## EuHP4O12 (P-1)
HSE results
computed direct band gap: 3.84 eV

## Sc4PdCu2Ga (R-3m), biaxially strained by +0.5% in the (11-20) plane
r²SCAN results
density of states N(E) averaged over approximately EF ± 0.2 eV: 0.672 states/eV per atom
E(ε) − E(0): 0.407 meV atom⁻¹
mean in-plane stress σ∥ (positive = tensile): 0.863 GPa

## Cs2Sr2NpS6 (C2/m)
r2SCAN+rVV10 results
effective hole mass parallel to b: 1.8 m_e
hole effective mass at 2° from the a axis: 2.3 m_e
hole effective mass mh* at 2° from the (001) normal: 5.1 m_e

## spinel CuInSnS4 (Imma)
DD-r2SCANH with spin-orbit coupling results
excess of the smallest direct bandgap over the fundamental bandgap at the DD-r2SCANH level: 0.16 eV

## In3SiO6 (R-3)
PBEsol with the coupling to phonons results
linear specific heat coefficient: 4.44 mJ/(mol K²)

## I-42d ZnSnAs2(100)/P21/m HfSe3(101) heterojunction
r2SCAN+rVV10 with HSE06 band edges results
hole barrier from ZnSnAs2 into HfSe3: 0.06 eV
electron barrier from HfSe3 into ZnSnAs2: -0.12 eV

## (010)-oriented Er3CoSi3 surface (C2/m), Er3CoSi3 termination above Er3CoSi3
r²SCAN results
remark: 4f moments left out
on-site magnetic moment μ of the outermost Co atoms: 1.31 μ_B

## MnPdAuZn (I-4m2)
r²SCAN results
Mn-site μ_spin magnitude (incl. SOC): 4.12 μ_B
Pd-site μ_spin magnitude (incl. SOC): 0.17 μ_B
total ms (with SOC): 4.36 μB per formula unit

## Pt2NiAl3 (Fmmm)
LDA results
remark: doubtful: it includes the strain energy of another functional's geometry
energy relative to the P-4m2 ordering: 29.69 meV atom⁻¹

## SrYAuS3 (P21/m)
PET-OMAD-S (machine-learned potential) results
K0: 55 GPa

## B1 InSe, +2.25% (001) biaxial strain, out-of-plane dimension fixed
vdW-DF3-opt2 results
lowest optical phonon frequency at Γ (imaginary shown as negative): 66.79 1/cm

## BaMg5Si3 (Cmcm)
r²SCAN results
remark: without LO-TO splitting
maximum zone-center phonon frequency (no LO-TO splitting): 372 1/cm

## P4/nmm ThOS(001)/F-43m CuBr(100) heterojunction
r2SCAN+rVV10 with HSE06 band edges results
hole barrier from ThOS into CuBr: -1.05 eV
electron barrier from CuBr into ThOS: -1.39 eV

## HfTi2NiPd3As4 (Pm)
r²SCAN results
remark: metallic, and in good metals electrons carry most of the heat
bulk modulus divided by modulus of rigidity: 2.41
longitudinal speed of sound: 5.01 km/s
transverse sound velocity: 2.59 km/s
Debye sound velocity vD: 2.90 km/s
ΘD: 339 K
minimum lattice thermal conductivity: 0.87 W/m-K

## Zr3GaP (Cmcm)
r²SCAN results
C_abs/V of a small sphere in water (400–700 nm): 16 μm²/μm³
C_abs/V of a small sphere in water (700–1350 nm): 6.1 μm²/μm³

## Cs2NaGaH6 (Fm-3m)
GGA-PBEsol results
volume per atom: 15.1 A^3/atom